Calculated properties

At the r2SCAN meta-GGA level, Zr2CrZn (P4/mmm) shows an intensity reflection coefficient at 450 nm of 50 %, an intensity reflection coefficient at 550 nm of 52 %, an intensity reflection coefficient at 633 nm of 54 % and an intensity reflection coefficient at 650 nm of 55 %.
At the r2SCAN+rVV10 level, Bi5In4 (No. 12) shows an intensity reflection coefficient at 450 nm of 89 %, an intensity reflection coefficient at 550 nm of 89 %, an intensity reflection coefficient at 633 nm of 89 % and an intensity reflection coefficient at 650 nm of 89 %.
According to r2SCAN+rVV10, IrBa4Se (No. 12) has an intensity reflection coefficient at 450 nm of 24 %, an intensity reflection coefficient at 550 nm of 22 %, an intensity reflection coefficient at 633 nm of 25 % and an intensity reflection coefficient at 650 nm of 26 %.
According to r2SCAN+rVV10, Y4Sr3S8 (No. 12) has an intensity reflection coefficient at 450 nm of 12 %, an intensity reflection coefficient at 550 nm of 7 %, an intensity reflection coefficient at 633 nm of 5 % and an intensity reflection coefficient at 650 nm of 4 %.
According to r2SCAN meta-GGA, Y3Pd2Sn3 (P-62m) has an intensity reflection coefficient at 450 nm of 47 %, an intensity reflection coefficient at 550 nm of 47 %, an intensity reflection coefficient at 633 nm of 57 % and an intensity reflection coefficient at 650 nm of 58 %.
At the r2SCAN meta-GGA level, BaCaAu2Al2 (P-3m1) shows an intensity reflection coefficient at 450 nm of 63 %, an intensity reflection coefficient at 550 nm of 71 %, an intensity reflection coefficient at 633 nm of 68 % and an intensity reflection coefficient at 650 nm of 67 %.
At the r2SCAN meta-GGA level, Al2Hf (No. 141) shows an intensity reflection coefficient at 450 nm of 55 %, an intensity reflection coefficient at 550 nm of 54 %, an intensity reflection coefficient at 633 nm of 56 % and an intensity reflection coefficient at 650 nm of 57 %.
At the r2SCAN+rVV10 level, In2Hg2ClF (No. 26) shows an intensity reflection coefficient at 450 nm of 50 %, an intensity reflection coefficient at 550 nm of 49 %, an intensity reflection coefficient at 633 nm of 49 % and an intensity reflection coefficient at 650 nm of 48 %.
According to r2SCAN meta-GGA, Ti2Te (No. 63) has an intensity reflection coefficient at 450 nm of 51 %, an intensity reflection coefficient at 550 nm of 52 %, an intensity reflection coefficient at 633 nm of 54 % and an intensity reflection coefficient at 650 nm of 55 %.
According to r2SCAN+rVV10, Sn2SrBa2As4 (No. 12) has an intensity reflection coefficient at 450 nm of 39 %, an intensity reflection coefficient at 550 nm of 38 %, an intensity reflection coefficient at 633 nm of 38 % and an intensity reflection coefficient at 650 nm of 38 %.
According to r2SCAN meta-GGA, InZrRh2 (No. 139) has an intensity reflection coefficient at 450 nm of 48 %, an intensity reflection coefficient at 550 nm of 48 %, an intensity reflection coefficient at 633 nm of 47 % and an intensity reflection coefficient at 650 nm of 47 %.
At the r2SCAN+U level, Ni7CaO12 (No. 204) shows an intensity reflection coefficient at 450 nm of 36 %, an intensity reflection coefficient at 550 nm of 27 %, an intensity reflection coefficient at 633 nm of 36 % and an intensity reflection coefficient at 650 nm of 37 %.
At the r2SCAN meta-GGA level, Ta3HfCa3N8 (No. 166) shows an intensity reflection coefficient at 450 nm of 34 %, an intensity reflection coefficient at 550 nm of 24 %, an intensity reflection coefficient at 633 nm of 19 % and an intensity reflection coefficient at 650 nm of 18 %.
At the r2SCAN meta-GGA level, GaCa (No. 63) shows an intensity reflection coefficient at 450 nm of 51 %, an intensity reflection coefficient at 550 nm of 54 %, an intensity reflection coefficient at 633 nm of 62 % and an intensity reflection coefficient at 650 nm of 63 %.
According to r2SCAN meta-GGA, PtO5P (No. 15) has an intensity reflection coefficient at 450 nm of 23 %, an intensity reflection coefficient at 550 nm of 16 %, an intensity reflection coefficient at 633 nm of 12 % and an intensity reflection coefficient at 650 nm of 12 %.
According to r2SCAN meta-GGA, Zn3NiBa2Ge4 (No. 115) has an intensity reflection coefficient at 450 nm of 46 %, an intensity reflection coefficient at 550 nm of 53 %, an intensity reflection coefficient at 633 nm of 48 % and an intensity reflection coefficient at 650 nm of 48 %.